First-principles data

* Ba2Cu2AsSbF2 (P4mm, #99): optB88-vdW (remark: doubtful: it includes the strain energy of another functional's geometry) formation energy -1.89 eV per atom